Q: What does HSE06 give for NaSr3IrO6 in R-3c?
A: The magnitude of the largest Ir magnetic moment within atomic spheres is 0.90 μB and the magnitude of the largest O magnetic moment within atomic spheres is 0.18 μB.

Q: What does HSE06 give for K₂CuC₂O₆ in #43?
A: The magnitude of the largest Cu magnetic moment within atomic spheres is 0.74 μB.

Q: What does HSE06 give for MnMgO₂ in #166?
A: The magnitude of the largest Mn magnetic moment within atomic spheres is 4.25 μB.

Q: What does HSE06 give for HgMnBr5 in P-1?
A: The magnitude of the largest Mn magnetic moment within atomic spheres is 4.01 μB.

Q: What does HSE06 give for V₃CrMg₂O₁₁ in #2?
A: The magnitude of the largest Cr magnetic moment within atomic spheres is 2.37 μB.

Q: What does HSE06 give for HfAg₃F₈ in #221?
A: The magnitude of the largest Ag magnetic moment within atomic spheres is 0.26 μB.

Task: estimate the HSE06 result for FrNiGaF6 in Imma.
Answer: magnitude of the largest Ni magnetic moment within atomic spheres 1.76 μB

Q: What does HSE06 give for CrTlCs₂Br₆ in #225?
A: The magnitude of the largest Cr magnetic moment within atomic spheres is 2.97 μB.

Q: What does HSE06 give for Mn₂Dy₅O₁₂ in #12 (remark: 4f moments left out)?
A: The magnitude of the largest Mn magnetic moment within atomic spheres is 2.60 μB and the magnitude of the largest O magnetic moment within atomic spheres is 0.27 μB.

Task: estimate the HSE06 result for V₃GaO₈ in #8.
Answer: magnitude of the largest V magnetic moment within atomic spheres 0.81 μB

Q: What does HSE06 give for FeTl₅Cl₈ in #216?
A: The magnitude of the largest Fe magnetic moment within atomic spheres is 3.92 μB and the magnitude of the largest Cl magnetic moment within atomic spheres is 0.14 μB.

Q: What does HSE06 give for BaCr₂P₄O₁₄ in #2?
A: The magnitude of the largest Cr magnetic moment within atomic spheres is 2.44 μB.